Computed values

Formula & Symmetry & Functional & Result \\
\hline
Co3Pd & No. 44 & MACE-MPA-0 (machine-learned potential) & unit-cell volume 97.38 Å³; number of formula units Z 2 \\
Ga3As2Sb & No. 119 & PET-OMAD-S (machine-learned potential) & unit-cell volume 294.8 Å³; number of formula units Z 2 \\
In5AlN6 & Cmmm & DFT (PBEsol) & unit-cell volume 287.0 Å³; number of formula units Z 2 \\
ordered AlP0.5Sb0.5 & No. 160 & DFT (PBEsol) & unit-cell volume (hexagonal axes, 12 atoms) 294.5 Å³ \\
CaAu2Si2 & No. 69 & TM & unit-cell volume (Z = 4) 368.8 Å³; volume per atom 18.44 Å³ \\
sodium metaniobate (NaNbO3) & No. 62 & r2SCAN meta-GGA & unit-cell volume (20 atoms) 234.2 Å³ \\
CuInI4 & No. 12 & DFT-LDA & unit-cell volume (Z = 2) 371.2 Å³ \\
AlB5N6 & No. 38 & MACE-MPA-0+D3(BJ) (machine-learned potential) & unit-cell volume 226.7 Å³; number of atoms in the cell 24; volume per atom 9.447 Å³ \\
ZrRhP & No. 216 & BLYP & unit-cell volume (Z = 4) 226.7 Å³; volume per atom 18.89 Å³ \\
Nd2O2(O2) & No. 12 & r2SCAN meta-GGA & unit-cell volume (12 atoms) 174.8 Å³; volume per atom 14.57 Å³ \\
Ta3Li2 & No. 139 & HISS & unit-cell volume (Z = 2) 175.1 Å³ \\
TiCuSb & No. 194 & MACE-MPA-0 (machine-learned potential) & unit-cell volume 100.5 Å³; number of atoms in the cell 6; volume per atom 16.75 Å³ \\